DFT results

optPBE-vdW gives TaWNiAl5 (space group Pmm2) a volume of the conventional unit cell of 120.8 Å³ and a number of atoms in the cell of 8. DFT-PBEsol gives KAgCl2 (space group C2/m) a volume of the conventional unit cell of 294.5 Å³ and a number of atoms in the cell of 8. DFT-r2SCAN gives UMg16Al12 (space group I-43m) a volume of the conventional unit cell (Z = 2) of 1151 Å³. PET-MAD-S 1.6 (machine-learned potential) gives SrPb5Te6 (space group C2/m) a volume of the conventional unit cell (Z = 2) of 851.8 Å³ and a volume per atom of 35.49 Å³. WC predicts that CsGeI3 (cesium triiodogermanate) (space group R3m) has a volume of the conventional unit cell (hexagonal axes, 15 atoms) of 603.0 Å³ and a volume per atom of 40.20 Å³. B3LYP gives UB4 (uranium tetraboride) (space group P4/mbm) a volume of the conventional unit cell of 208.0 Å³ and a number of atoms in the cell of 20. r2SCAN+rVV10 predicts that SbTe2 (space group P-3m1) has a volume of the conventional unit cell of 94.80 Å³ and a number of formula units Z of 1. DFT-r2SCAN predicts that GdNi4B (space group P6/mmm) has a volume of the conventional unit cell of 147.2 Å³ and a number of atoms in the cell of 12.